| crystal | space group | case | functional | electronic heat capacity coefficient γ [mJ/(mol K²)] | observed |
|---|---|---|---|---|---|
| orthorhombic Ta3TiSi2 | Fmm2, #42 | - | PBEsol+DMFT | 9.498 | - |
| tetragonal PdPtAgTa | I-4m2, #119 | - | PBEsol+DMFT | 9.516 | - |
| trigonal CuNi2 | P-3m1, #164 | (0001) biaxial strain, ε = +0.75% | PBEsol+DMFT | 41.55 | - |
| tetragonal NiLaSiN | P4/nmm, #129 | (100)-oriented surface, 3.8 Å slab | PBEsol+DMFT | 3.124 | - |
| hexagonal Pt3V | P6_3/mmc, #194 | - | PBEsol+DMFT | 22.980 | - |
| hexagonal MoFe2 | P6_3/mmc, #194 | - | PBEsol+DMFT | 19.578 | - |
| tetragonal Co4VHf3 | P4/mmm, #123 | - | PBEsol+DMFT | 42.384 | - |
| AlTaNi2 | P4/mmm | - | PBEsol+DMFT | 6.832 | AlTaNi2 (Heusler, Fm-3m): Sommerfeld coefficient = 10.008 mJ/(mol K²) |
| Mn2Fe3Co3 | R-3m | - | PBEsol+DMFT | 49.408 | - |
| Co7Mo6 μ phase | - | uniaxial strain ε = +1.6% along [0001] | PBEsol+DMFT | 66.57 | - |
| cubic NiTa3 | Pm-3n, #223 | - | PBEsol+DMFT | 8.240 | - |
| SrTaNiAs2 | I-4m2 | - | PBEsol+DMFT | 10.875 | - |
| orthorhombic Cr3V | Immm, #71 | - | PBEsol+DMFT | 6.104 | - |
| orthorhombic NiPd5Al6 | Immm, #71 | - | PBEsol+DMFT | 9.18 | - |
| WMo2C3 | Amm2 | - | PBEsol+DMFT | 2.898 | - |
| cubic MoHfCa2O6 | Fm-3m, #225 | - | PBEsol+DMFT | 37.15 | - |
| tetragonal Rh8V | I4/mmm, #139 | - | PBEsol+DMFT | 24.687 | - |
| triclinic GaPd8Te2 | P-1, #2 | (001)-oriented surface, 12.7 Å slab | PBEsol+DMFT | 10.56 | - |
| Cu4Ni2Sn3Sb3 | R32 | +1% biaxial strain in the (11-20) plane | PBEsol+DMFT | 13.06 | - |
| orthorhombic RuFe3Y2Ge4 | C222, #21 | - | PBEsol+DMFT | 36.02 | - |
| Co6AlGa | P4/mmm | +1.5% biaxial strain in the (110) plane | PBEsol+DMFT | 101.20 | - |
| tetragonal GaRh2Ta | P4/mmm, #123 | (110)-oriented surface, 4.1 Å slab | PBEsol+DMFT | 7.276 | - |
| hexagonal Sn8Fe | P-62m, #189 | - | PBEsol+DMFT | 18.603 | - |
| tetragonal Ni5SiAs | P4/mmm, #123 | - | PBEsol+DMFT | 11.424 | - |
| Ti2Ag3 | P4/nmm | - | PBEsol+DMFT | 17.630 | - |
| orthorhombic Ru3CoNb2 | Cmmm, #65 | - | PBEsol+DMFT | 17.100 | - |
| monoclinic Ni5Ta | P2/m, #10 | - | PBEsol+DMFT | 13.566 | - |
| orthorhombic GaNb | Cmcm, #63 | - | PBEsol+DMFT | 1.330 | - |
| rhombohedral Cr3V3Sb2 | R32, #155 | in the V3Mo3Sb2 lattice | PBEsol+DMFT | 33.888 | - |
| monoclinic Co2TaTe3 | P2_1/m, #11 | nanosheet, 2-layer | PBEsol+DMFT | 32.622 | - |
| 211 MAX phase vanadium aluminum carbide (V2AlC) | - | - | PBEsol+DMFT | 7.220 | Sommerfeld coefficient = 9.08 mJ/(mol K²) (MAX phase, low-temperature heat capacity) |
| hexagonal TiV2Se4Te2 | P-6m2, #187 | - | PBEsol+DMFT | 33.903 | - |